First-principles data

r2SCAN run on titanium monoboride in Cmcm finished: free-carrier plasma frequency = 4.73 eV, RMS Fermi velocity = 4.42 ×10⁵ m/s, resistivity–mean free path product (ρλ) = 9.96 ×10⁻¹⁶ Ω m², minimum unscreened plasma frequency = 3.40 eV, largest intraband plasma frequency = 6.37 eV, product of resistivity and electron mean free path along the most favourable axis = 5.48 ×10⁻¹⁶ Ω m²
r2SCAN run on Ca3InPt8 in R3m finished: E_form = -0.89 eV/atom
r2SCAN+rVV10 run on Pb7SnTe8 in Fm-3m finished: average volume per atom = 33.9 Å³/atom
r2SCAN run on Au4BiZn in P4/mmm finished: ρλ product along the least favorable axis = 13.3 ×10⁻¹⁶ Ω m²
rVV10 run on CuFeSb in P4/nmm finished: D(E) averaged from about 0.2 eV below to about 0.2 eV above E_F = 0.473 states/eV per atom, spin polarization ratio near the Fermi energy = -6.57 %, Hill shear modulus = 41.82 GPa, Young's modulus (Voigt–Reuss–Hill average) = 109.4 GPa, C11 = 137.2 GPa, C12 = 83.37 GPa
r2SCAN run on Ba2LaNO6Tc2 in I4/mmm finished: largest local moment = 1.26 Bohr magnetons, magnetisation μ_0M = 0.00 T, energy of the lowest non-ferromagnetic order relative to the ferromagnetic state = -237 meV per magnetic atom
r2SCAN+rVV10 shifted to the HSE06 gap run on Cl8CsH2P in P-1 finished: direct absorption edge (α = 1 μm⁻¹) = 3.56 eV, calculated optical absorption onset relative to E_g = 0.20 eV, direct absorption edge (α = 10 μm⁻¹) = 7.07 eV, optical absorption coefficient for vertical transitions at a wavelength of 589 nm = 0.00 per μm, ideal PCE at 0.5 μm absorber thickness (direct transitions only) = 0.9 %
r2SCAN+rVV10 run on orthorhombic HfTe5(010) deposited on β-YSF(0001) finished: smallest cross-interface atomic separation = 2.88 Å, interface dipole = -1.06 eV
r2SCAN run on EuSbO2Br in Cmcm finished: energy above the ground-state hull = 0.0 meV per atom, cohesion energy = 4.51 eV/atom, mass per unit volume = 6.51 g/cc, ΔE_f with SOC = -2.147 eV/atom
r2SCAN+rVV10 run on Cl2F4Rb2Te in I4/mmm finished: mean Bader atomic volume of rubidium = 28.0 Å3, mean Bader atomic volume of tellurium = 14.5 Å3, mean Bader atomic volume of chlorine = 37.4 Å3, mean Bader atomic volume of fluorine = 17.5 Å3
HSE06 run on As2CdK2Mg in P-4m2 finished: calculated smallest direct band-gap energy E_g,dir = 1.33 eV, calculated E_g (with SOC) = 1.21 eV
PBEsol run on Mg4SSe3 in R3m finished: lowest optical-branch frequency at the BZ center (negative for an imaginary mode) = 40.30 1/cm
r2SCAN run on Ga5RuSc6 in Cmmm finished: PDOS(E_F) of scandium 3d orbitals per eV per atom of Sc = 0.48, PDOS(E_F) of ruthenium 4d orbitals per eV per atom of Ru = 0.31, PDOS(E_F) of gallium 4s orbitals per eV per atom of Ga = 0.022, PDOS(E_F) of gallium 4p orbitals per eV per atom of Ga = 0.13
r2SCAN run on Al2GaPd4Y in R-3m finished: real part of the dielectric constant at a wavelength of 633 nm = -13, dielectric loss factor ε″ at 633 nm wavelength = 10
r2SCAN run on LiAuCm4O8 in Cmmm finished: average volume per atom = 13.7 Å³/atom
r2SCAN+rVV10 run on CoSc6Te5 in C2/m finished: E_form = -1.18 eV/atom
r2SCAN run on CaGeInPt2 in P4/nmm finished: PDOS(E_F) of calcium 3d orbitals per eV per atom of Ca = 0.38, PDOS(E_F) of platinum 5d orbitals per eV per atom of Pt = 0.36, PDOS(E_F) of indium 5s orbitals per eV per atom of In = 0.063, PDOS(E_F) of indium 5p orbitals per eV per atom of In = 0.54, PDOS(E_F) of germanium 4s orbitals per eV per atom of Ge = 0.045, PDOS(E_F) of germanium 4p orbitals per eV per atom of Ge = 0.46
r2SCAN run on MnCoGe in Pnma, (210) surface finished: surface energy σ = 1.63 J/m^2
PET-OMat-S (machine-learned potential) run on Al5AsP2Sb2 in R3m, -2% (0001) biaxial strain finished: average volume per atom = 24.2 Å³/atom
r2SCAN run on Ca2SiO4 in P21/m finished: stiffness coefficient c11 = 172 GPa, stiffness coefficient c12 = 37.9 GPa, stiffness coefficient c13 = 71.3 GPa, stiffness coefficient c22 = 103 GPa, stiffness coefficient c23 = 47.3 GPa, stiffness coefficient c33 = 185 GPa
r2SCAN+rVV10 run on C21H16N2 in P-1 finished: calculated band gap = 3.33 eV
r2SCAN run on Sr2Rh4InAs3 in P-4m2 finished: PDOS(E_F) of strontium 4d orbitals per eV per atom of Sr = 0.31, PDOS(E_F) of rhodium 4d orbitals per eV per atom of Rh = 0.51, PDOS(E_F) of indium 5s orbitals per eV per atom of In = 0.062, PDOS(E_F) of indium 5p orbitals per eV per atom of In = 0.42, PDOS(E_F) of arsenic 4s orbitals per eV per atom of As = 0.018, PDOS(E_F) of arsenic 4p orbitals per eV per atom of As = 0.30
r2SCAN+SOC run on CdTe2Zn in Cm, hole-type charge carriers finished: thermoelectric power at 300 K and a carrier density of 1e+18 cm⁻³ = 439 μV/K, thermoelectric power at 300 K and a carrier density of 1e+19 cm⁻³ = 254 μV/K, thermoelectric power at 300 K and a carrier density of 1e+20 cm⁻³ = 106 μV/K, thermoelectric power at 300 K and a carrier density of 1e+21 cm⁻³ = 31 μV/K
r2SCAN run on MnPdS4 in Imma finished: largest sphere-integrated spin magnetic moment = 2.98 Bohr magnetons, min E(other magnetic orders) − min E(altermagnetic orders) = -52 meV per magnetic atom